Calculated properties

[r²SCAN shifted to the HSE06 gap] iridium antimonide IrSb3 (Im-3, No. 204): n(0) = 4.19, high-frequency dielectric constant = 17.5, 589 nm refractive index = 5.36, direct-transition absorption onset at α = 1 × 10⁴ cm⁻¹ = 0.78 eV, computed onset energy in excess of the band gap E_g = 0.10 eV, direct-transition absorption onset at α = 10 × 10⁴ cm⁻¹ = 1.92 eV
[r²SCAN+rVV10 shifted to the HSE06 gap] C5H6AgClN2O4 (P-1, No. 2): n(0) = 1.75, high-frequency dielectric constant = 3.07, 589 nm refractive index = 1.79, double refraction at long wavelengths = 0.299, Δn at 589 nm = 0.346, Abbe number V_d = 26
[r²SCAN+rVV10 shifted to the HSE06 gap] rubidium lithium plutonium selenide RbLiPu2Se4 (Cmcm, No. 63): n(0) = 2.44, high-frequency dielectric constant = 5.97, 589 nm refractive index = 2.51, double refraction at long wavelengths = 0.142, Δn at 589 nm = 0.155, direct-transition absorption onset at α = 1 × 10⁴ cm⁻¹ = 1.74 eV
[r²SCAN shifted to the HSE06 gap] potassium silver lead oxide K3AgPb2O6 (C2/m, No. 12): n(0) = 2.07, high-frequency dielectric constant = 4.30, 589 nm refractive index = 2.17, double refraction at long wavelengths = 0.117, Δn at 589 nm = 0.119, direct-transition absorption onset at α = 1 × 10⁴ cm⁻¹ = 1.78 eV
[r²SCAN+rVV10 shifted to the HSE06 gap] C15H18ClNO (P-1, No. 2): n(0) = 1.73, high-frequency dielectric constant = 2.98, 589 nm refractive index = 1.76, double refraction at long wavelengths = 0.226, Δn at 589 nm = 0.253, Abbe number V_d = 30
[r²SCAN+rVV10 shifted to the HSE06 gap] C30H22N8O2 (P-1, No. 2): n(0) = 1.99, high-frequency dielectric constant = 3.95, 589 nm refractive index = 2.21, double refraction at long wavelengths = 0.737, Δn at 589 nm = 1.145, direct-transition absorption onset at α = 1 × 10⁴ cm⁻¹ = 2.56 eV
[r²SCAN+rVV10 shifted to the HSE06 gap] rubidium lithium hafnium telluride Rb2Li2HfTe4 (C222, No. 21): n(0) = 2.24, high-frequency dielectric constant = 5.04, 589 nm refractive index = 2.43, double refraction at long wavelengths = 0.035, Δn at 589 nm = 0.059, direct-transition absorption onset at α = 1 × 10⁴ cm⁻¹ = 2.95 eV
[r²SCAN+rVV10 shifted to the HSE06 gap] barium uranium arsenide Ba2UAs3 (C2/m, No. 12): n(0) = 3.50, high-frequency dielectric constant = 12.2, 589 nm refractive index = 3.25, double refraction at long wavelengths = 0.228, Δn at 589 nm = 0.138, direct-transition absorption onset at α = 1 × 10⁴ cm⁻¹ = 1.07 eV
[r²SCAN+rVV10 shifted to the HSE06 gap] C2H5N4Cl (P21, No. 4): n(0) = 1.67, high-frequency dielectric constant = 2.80, 589 nm refractive index = 1.70, double refraction at long wavelengths = 0.196, Δn at 589 nm = 0.211, Abbe number V_d = 36
[r²SCAN shifted to the HSE06 gap] CsPuF3 (C2/m): n(0) = 2.26, high-frequency dielectric constant = 5.10, 589 nm refractive index = 1.41, double refraction at long wavelengths = 1.019, Δn at 589 nm = 0.428, direct-transition absorption onset at α = 1 × 10⁴ cm⁻¹ = 0.87 eV
[r²SCAN+U shifted to the HSE06 gap] strontium hafnium vanadium oxide Sr3HfV2O9 (C2, No. 5): n(0) = 2.20, high-frequency dielectric constant = 4.86, 589 nm refractive index = 2.33, double refraction at long wavelengths = 0.072, Δn at 589 nm = 0.099, direct-transition absorption onset at α = 1 × 10⁴ cm⁻¹ = 2.95 eV
[r²SCAN shifted to the HSE06 gap] barium lanthanum copper oxide Ba4La2Cu6O13 (Fmmm, No. 69): n(0) = 2.43, high-frequency dielectric constant = 5.93, 589 nm refractive index = 2.77, double refraction at long wavelengths = 0.597, Δn at 589 nm = 0.977, direct-transition absorption onset at α = 1 × 10⁴ cm⁻¹ = 2.53 eV
[r²SCAN shifted to the HSE06 gap] strontium silver tantalum oxide SrAg2Ta2O7 (Immm, No. 71): n(0) = 2.13, high-frequency dielectric constant = 4.55, 589 nm refractive index = 2.21, double refraction at long wavelengths = 0.095, Δn at 589 nm = 0.128, Abbe number V_d = 16
[r²SCAN shifted to the HSE06 gap] ZnTeO3 (Pbca, No. 61): n(0) = 1.99, high-frequency dielectric constant = 3.96, 589 nm refractive index = 2.04, double refraction at long wavelengths = 0.140, Δn at 589 nm = 0.153, Abbe number V_d = 27
[r²SCAN shifted to the HSE06 gap] copper neptunium oxide CuNpO4 (P21/c, No. 14): n(0) = 2.32, high-frequency dielectric constant = 5.38, 589 nm refractive index = 2.44, double refraction at long wavelengths = 0.237, Δn at 589 nm = 0.265, Abbe number V_d = 13
[r²SCAN+rVV10 shifted to the HSE06 gap] potassium manganese protactinium selenide K3Mn2PaSe6 (C2/m, No. 12): n(0) = 2.37, high-frequency dielectric constant = 5.63, 589 nm refractive index = 2.59, double refraction at long wavelengths = 0.221, Δn at 589 nm = 0.369, direct-transition absorption onset at α = 1 × 10⁴ cm⁻¹ = 2.57 eV
[r²SCAN+rVV10 shifted to the HSE06 gap] C22H30CdCl2N10O6S2 (P-1, No. 2): n(0) = 1.89, high-frequency dielectric constant = 3.56, 589 nm refractive index = 2.06, double refraction at long wavelengths = 0.596, Δn at 589 nm = 0.931, direct-transition absorption onset at α = 1 × 10⁴ cm⁻¹ = 2.79 eV
[r²SCAN+rVV10 shifted to the HSE06 gap] Li3At2Cl (Imm2, No. 44): n(0) = 1.87, high-frequency dielectric constant = 3.49, 589 nm refractive index = 1.92, double refraction at long wavelengths = 0.008, Δn at 589 nm = 0.009, Abbe number V_d = 23
[r²SCAN shifted to the HSE06 gap] niobium chloride Nb3Cl7 (Cmce, No. 64): n(0) = 2.73, high-frequency dielectric constant = 7.45, 589 nm refractive index = 2.09, double refraction at long wavelengths = 0.090, Δn at 589 nm = 0.188, direct-transition absorption onset at α = 1 × 10⁴ cm⁻¹ = 1.46 eV
[r²SCAN shifted to the HSE06 gap] rubidium copper plutonium sulfide Rb2Cu2PuS4 (C2/m, No. 12): n(0) = 2.66, high-frequency dielectric constant = 7.06, 589 nm refractive index = 1.77, double refraction at long wavelengths = 0.832, Δn at 589 nm = 1.282, direct-transition absorption onset at α = 1 × 10⁴ cm⁻¹ = 1.22 eV
[r²SCAN+rVV10 shifted to the HSE06 gap] cesium erbium sulfide CsErS2 (R-3m, No. 166): n(0) = 2.17, high-frequency dielectric constant = 4.72, 589 nm refractive index = 2.27, double refraction at long wavelengths = 0.048, Δn at 589 nm = 0.060, Abbe number V_d = 16
[r²SCAN+U shifted to the HSE06 gap] potassium lead cerium bromide KPb2CeBr8 (P2/m, No. 10): n(0) = 1.83, high-frequency dielectric constant = 3.35, 589 nm refractive index = 1.87, double refraction at long wavelengths = 0.048, Δn at 589 nm = 0.052, Abbe number V_d = 29
[r²SCAN shifted to the HSE06 gap + spin-orbit coupling] Fr3Ca2I2Cl5 (I4/mmm, No. 139): n(0) = 1.76, high-frequency dielectric constant = 3.08, 589 nm refractive index = 1.79, double refraction at long wavelengths = 0.015, Δn at 589 nm = 0.017, Abbe number V_d = 34
[r²SCAN+rVV10 shifted to the HSE06 gap] ScAgPo2 (P-3m1, No. 164): n(0) = 3.87, high-frequency dielectric constant = 15.0, 589 nm refractive index = 3.98, double refraction at long wavelengths = 0.222, Δn at 589 nm = 0.504, direct-transition absorption onset at α = 1 × 10⁴ cm⁻¹ = 1.25 eV